DFT results

With r2SCAN+U+SOC, we obtain for 2H-AgCoO₂ [P6₃/mmc] a undoped conductivity over relaxation time (900 K) of 0.0010 ×10¹⁸ per Ω m s.
Calculations on 2H-WS₂ with HSE06+SOC yield a undoped conductivity over relaxation time (a, 900 K) of 0.00070 ×10¹⁸ per Ω m s and a undoped conductivity over relaxation time (c, 900 K) of 0.00049 ×10¹⁸ per Ω m s.
With r2SCAN+SOC, we obtain for ilmenite TiSnO₃ a undoped conductivity over relaxation time (900 K) of 0.0074 ×10¹⁸ per Ω m s.
Calculations on orthorhombic BaPb [Cmcm] with r2SCAN+SOC (remark: The undoped crystal's own electrons and holes change the coefficient by 10 μV/K or more up to 10²¹ per cm³ at 300 K, up to 10²¹ at 600 K and up to 10²¹ at 900 K, and the second set's often at heavier doping and lower temperature too. Those values, of which some even have their sign reversed, hang on the overlap, and on giving electrons and holes the same relaxation time. r2SCAN can close a real gap. HSE06 gives these bands no gap) yield a undoped conductivity over relaxation time (c, 300 K) of 130 ×10¹⁸ per Ω m s, a undoped conductivity over relaxation time (c, 600 K) of 130 ×10¹⁸ per Ω m s and a undoped conductivity over relaxation time (c, 900 K) of 130 ×10¹⁸ per Ω m s.
Calculations on orthorhombic ordered InAs₀.₇₅P₀.₂₅ [Pmm2] with r2SCAN+SOC (remark: The undoped crystal's own electrons and holes change the coefficient by 10 μV/K or more up to 10¹⁸ per cm³ at 600 K and up to 10¹⁹ at 900 K, and the second set's often at heavier doping and lower temperature too. Those values, of which some even have their sign reversed, hang on the gap, and on giving electrons and holes the same relaxation time. r2SCAN usually makes a gap too narrow. HSE06 gives these bands a gap of 0.59 eV) yield a undoped conductivity over relaxation time (c, 600 K) of 0.17 ×10¹⁸ per Ω m s and a undoped conductivity over relaxation time (c, 900 K) of 0.70 ×10¹⁸ per Ω m s.
With r2SCAN+SOC, we obtain for tetragonal CaCuN [P4₂/mmc] (remark: The undoped crystal's own electrons and holes change the coefficient by 10 μV/K or more up to 10¹⁹ per cm³ at 600 K and up to 10²⁰ at 900 K, and the second set's often at heavier doping and lower temperature too. Those values, of which some even have their sign reversed, hang on the gap, and on giving electrons and holes the same relaxation time. r2SCAN usually makes a gap too narrow. HSE06 gives these bands a gap of 1.36 eV) a undoped conductivity over relaxation time (300 K) of 0.00059 ×10¹⁸ per Ω m s, a undoped conductivity over relaxation time (600 K) of 0.21 ×10¹⁸ per Ω m s and a undoped conductivity over relaxation time (900 K) of 1.9 ×10¹⁸ per Ω m s.
With HSE06+SOC, we obtain for orthorhombic AgInTe₂ [Pna2₁] a undoped conductivity over relaxation time (a, 600 K) of 0.00070 ×10¹⁸ per Ω m s, a undoped conductivity over relaxation time (a, 900 K) of 0.019 ×10¹⁸ per Ω m s, a undoped conductivity over relaxation time (b, 600 K) of 0.00067 ×10¹⁸ per Ω m s, a undoped conductivity over relaxation time (b, 900 K) of 0.019 ×10¹⁸ per Ω m s, a undoped conductivity over relaxation time (c, 600 K) of 0.00076 ×10¹⁸ per Ω m s and a undoped conductivity over relaxation time (c, 900 K) of 0.022 ×10¹⁸ per Ω m s.
Calculations on K2NaGaAs2 [Ibam] with HSE06+SOC yield a undoped conductivity over relaxation time (a, 900 K) of 0.00027 ×10¹⁸ per Ω m s, a undoped conductivity over relaxation time (b, 900 K) of 0.00020 ×10¹⁸ per Ω m s and a undoped conductivity over relaxation time (c, 900 K) of 0.00032 ×10¹⁸ per Ω m s.
Calculations on orthorhombic BaZn₂Sb₂ [Pnma] with HSE06+SOC yield a undoped conductivity over relaxation time (a, 300 K) of 0.57 ×10¹⁸ per Ω m s, a undoped conductivity over relaxation time (a, 600 K) of 1.7 ×10¹⁸ per Ω m s, a undoped conductivity over relaxation time (a, 900 K) of 3.0 ×10¹⁸ per Ω m s, a undoped conductivity over relaxation time (b, 300 K) of 0.95 ×10¹⁸ per Ω m s, a undoped conductivity over relaxation time (b, 600 K) of 3.4 ×10¹⁸ per Ω m s and a undoped conductivity over relaxation time (b, 900 K) of 7.0 ×10¹⁸ per Ω m s.
With HSE06+SOC, we obtain for tetragonal TaO₂ [I4₁/a] a undoped conductivity over relaxation time (600 K) of 0.00045 ×10¹⁸ per Ω m s and a undoped conductivity over relaxation time (900 K) of 0.025 ×10¹⁸ per Ω m s.
With HSE06+SOC, we obtain for wurtzite BP a undoped conductivity over relaxation time (900 K) of 0.00017 ×10¹⁸ per Ω m s.
Calculations on rhombohedral ZnSnSbAs [R3m] with HSE06+SOC yield a undoped conductivity over relaxation time (300 K) of 0.014 ×10¹⁸ per Ω m s, a undoped conductivity over relaxation time (600 K) of 0.38 ×10¹⁸ per Ω m s and a undoped conductivity over relaxation time (900 K) of 1.5 ×10¹⁸ per Ω m s.
With HSE06+SOC, we obtain for orthorhombic ZrP₂ [Pnma] a undoped conductivity over relaxation time (c, 300 K) of 51 ×10¹⁸ per Ω m s, a undoped conductivity over relaxation time (c, 600 K) of 52 ×10¹⁸ per Ω m s and a undoped conductivity over relaxation time (c, 900 K) of 54 ×10¹⁸ per Ω m s.
Calculations on orthorhombic InSbSe₃ [Cmc2₁] with r2SCAN+SOC (remark: The undoped crystal's own electrons and holes change the coefficient by 10 μV/K or more up to 10¹⁸ per cm³ at 600 K and up to 10¹⁹ at 900 K, and the second set's often at heavier doping and lower temperature too. Those values, of which some even have their sign reversed, hang on the gap, and on giving electrons and holes the same relaxation time. r2SCAN usually makes a gap too narrow. HSE06 gives these bands a gap of 0.58 eV) yield a undoped conductivity over relaxation time (c, 300 K) of 0.00056 ×10¹⁸ per Ω m s, a undoped conductivity over relaxation time (c, 600 K) of 0.077 ×10¹⁸ per Ω m s and a undoped conductivity over relaxation time (c, 900 K) of 0.54 ×10¹⁸ per Ω m s.
With HSE06+SOC, we obtain for trigonal SrAl₂Si₂ [P3̄m1] a undoped conductivity over relaxation time (a, 300 K) of 11 ×10¹⁸ per Ω m s, a undoped conductivity over relaxation time (a, 600 K) of 18 ×10¹⁸ per Ω m s, a undoped conductivity over relaxation time (a, 900 K) of 26 ×10¹⁸ per Ω m s, a undoped conductivity over relaxation time (c, 300 K) of 3.2 ×10¹⁸ per Ω m s, a undoped conductivity over relaxation time (c, 600 K) of 5.4 ×10¹⁸ per Ω m s and a undoped conductivity over relaxation time (c, 900 K) of 8.5 ×10¹⁸ per Ω m s.
Calculations on monoclinic BaAgAuSiTe₄ [C2] with HSE06+SOC yield a undoped conductivity over relaxation time (300 K) of 0.00026 ×10¹⁸ per Ω m s, a undoped conductivity over relaxation time (600 K) of 0.050 ×10¹⁸ per Ω m s and a undoped conductivity over relaxation time (900 K) of 0.35 ×10¹⁸ per Ω m s.